{"compound": "ZnSnPb5S7", "space_group": "R3m", "method": "GGA-PBEsol", "volume of the unit cell (hexagonal axes, 42 atoms) [Å³]": 1002}
{"compound": "Pt2HfScSr", "space_group": "I-4m2", "method": "MACE-MPA-0 (machine-learned potential)", "unit cell volume [Å³]": 240.2, "number of formula units Z": 2}
{"compound": "chalcopyrite copper indium telluride", "method": "GGA-PBEsol", "unit cell volume [Å³]": 473.7, "number of formula units Z": 4}
{"compound": "Ta7Ti", "space_group": "P2/m", "method": "EAM (force field)", "unit cell volume [Å³]": 143.8, "number of atoms in the cell": 8, "volume per atom [Å³]": 17.98}
{"compound": "ordered Ge1.5Sn1.5C", "space_group": "Cm", "method": "BLYP", "unit cell volume [Å³]": 368.4, "number of atoms in the cell": 16, "volume per atom [Å³]": 23.02}
{"compound": "scheelite strontium tungstate", "space_group": "I41/a", "method": "PET-OMat-S (machine-learned potential)", "unit cell volume [Å³]": 368.0, "number of atoms in the cell": 24}
{"compound": "Nb3ON2", "space_group": "P4/mmm", "method": "r²SCAN", "unit cell volume (Z = 1) [Å³]": 75.90}
{"compound": "NiTa4P", "space_group": "P4/mcc", "method": "r²SCAN", "unit-cell volume (Z = 2) [Å³]": 185.0}
{"compound": "wurtzite zinc sulfide", "method": "HSE", "unit cell volume (Z = 2) [Å³]": 79.93, "volume per atom [Å³]": 19.98}
{"compound": "ordered Hf0.75Zr0.25O2", "space_group": "P-42m", "method": "PBEsol+U", "conventional cell volume (12 atoms) [Å³]": 130.3}
{"compound": "VTa2C", "space_group": "P63/mmc", "method": "WC", "unit cell volume [Å³]": 111.8, "number of formula units Z": 2}
{"compound": "Al5RhTi2", "space_group": "C2/m", "method": "r²SCAN", "volume of the conventional unit cell (16 atoms) [Å³]": 245.8}
{"compound": "BeB2CN4", "space_group": "Cm", "method": "rev-vdW-DF2", "unit cell volume (Z = 2) [Å³]": 144.0}
{"compound": "dolomite-type BaB2SnO6", "method": "PET-MAD-S 1.6 (machine-learned potential)", "unit cell volume (hexagonal axes) [Å³]": 387.5, "number of formula units Z": 3}
{"compound": "Ga3Al2As5", "space_group": "Imm2", "method": "r²SCAN", "unit cell volume (20 atoms) [Å³]": 456.0, "volume per atom [Å³]": 22.80}
{"compound": "Hf2N2O", "space_group": "C2/c", "method": "GGA-PBEsol", "unit cell volume (Z = 4) [Å³]": 244.6}
{"compound": "In3N2", "space_group": "C2/m", "method": "rVV10", "volume of the unit cell (10 atoms) [Å³]": 162.9}
{"compound": "TlPd2K", "space_group": "P63/mmc", "method": "r²SCAN", "cell volume V [Å³]": 220.0, "number of atoms in the cell": 8}
{"compound": "Cu6Ni5Rh", "space_group": "P2/m", "method": "SevenNet-l3i5 (machine-learned potential)", "unit-cell volume [Å³]": 138.8, "number of formula units Z": 1, "volume per atom [Å³]": 11.56}
{"compound": "NiCa2Ge2", "space_group": "C2/m", "method": "r²SCAN", "unit cell volume [Å³]": 414.2, "number of formula units Z": 4}
{"compound": "tetragonal zirconium dihydride", "method": "PET-OMAD-S (machine-learned potential)", "cell volume (6 atoms) [Å³]": 53.58}
{"compound": "Ag4LaY", "space_group": "F-43m", "method": "HSE", "cell volume V [Å³]": 549.1, "number of formula units Z": 4}
{"compound": "D024 HfPd3", "space_group": "P63/mmc", "method": "PET-OMat (a learned potential that was trained on PBE), at its own relaxed structure and not DFT's", "cell volume V [Å³]": 257.8, "number of formula units Z": 4}
{"compound": "La3Lu", "space_group": "Pm-3m", "method": "r²SCAN", "cell volume V (4 atoms) [Å³]": 140.4}
{"compound": "CaTaO4", "space_group": "P-1", "method": "r²SCAN+rVV10", "volume of the conventional unit cell [Å³]": 167.0, "number of formula units Z": 2}
{"compound": "ZnMg3Te4", "space_group": "Cmmm", "method": "GGA-PBEsol", "cell volume V [Å³]": 404.7, "number of formula units Z": 2, "volume per atom [Å³]": 25.30}
{"compound": "Zn5Li8Si3", "space_group": "R3m", "method": "r²SCAN+rVV10", "volume of the conventional unit cell (hexagonal axes, Z = 3) [Å³]": 691.7}
{"compound": "SiH4", "space_group": "I-43m", "method": "LDA", "cell volume [Å³]": 107.3, "number of atoms in the cell": 10}
{"compound": "Zr2Cu4Se3S3", "space_group": "Cm", "method": "PET-MAD-S 1.6 (machine-learned potential)", "conventional cell volume [Å³]": 484.7, "number of formula units Z": 2}
{"compound": "MgNi2", "space_group": "Fd-3m", "method": "r²SCAN", "volume of the conventional unit cell (24 atoms) [Å³]": 306.5}
{"compound": "Cs2KGaF6", "space_group": "Fm-3m", "method": "GGA-PBEsol", "cell volume V (40 atoms) [Å³]": 717.6}
{"compound": "ZrCrGe", "space_group": "Pnma", "method": "r²SCAN", "volume of the unit cell [Å³]": 206.8, "number of formula units Z": 4}